DFT results

formula & space group & case & method & remark & workfunction [eV] & measured \\
\hline
HfTiAsP & P-3m1 & (11-20) surface, 9.0 Å film & DFT-PBEsol & - & 4.14 & - \\
(001)-oriented C$_4$Nb$_4$Ta surface & I4/m, tetragonal & - & r²SCAN+rVV10 & - & 3.81 & - \\
PtSe$_3$TaTe & Cm, monoclinic & freestanding sheet, 1 layer & rev-vdW-DF2 & doubtful & 4.34 & - \\
(010)-oriented AlCo$_6$Ga$_5$ surface & Cmmm, orthorhombic & 6.0 Å film & DFT-HSE06 & - & 4.65 & - \\
(111)-oriented CoFeGaTi surface & F-43m, cubic & outermost layer Fe, subsurface Ga & DFT-r2SCAN & - & 4.10 & - \\
(10-17)-oriented La$_2$NS surface & R-3m, rhombohedral & - & DFT-r2SCAN & - & 2.21 & - \\
(001)-oriented Ni$_2$SiSr surface & Pmmn, orthorhombic & outermost layer Sr, subsurface Ni$_2$Si & DFT-r2SCAN & - & 2.05 & - \\
(111)-oriented Cu$_3$Ge surface & Pm-3m, cubic & - & DFT-r2SCAN & - & 4.80 & Cu3Ge (Pmmn): work function = 4.47 eV (epitaxial film on sapphire, average value, Kelvin probe force microscopy) \\
Pd25Ge9 & P-3 & (0001) surface, ending in 3 Pd over Ge & DFT-r2SCAN & - & 4.49 & - \\
(101)-oriented Ca$_8$Sb$_5$Te surface & I-4, tetragonal & outermost layer Ca, subsurface Te & r²SCAN+rVV10 & - & 2.57 & - \\
(210)-oriented CoNiZr$_2$ surface & Fm-3m, cubic & - & DFT-r2SCAN & - & 3.67 & - \\
(510)-oriented monoclinic Cu$_6$Sn$_5$ surface & - & outermost layer CuSn$_3$, subsurface 2 Sn & DFT-r2SCAN & - & 4.53 & - \\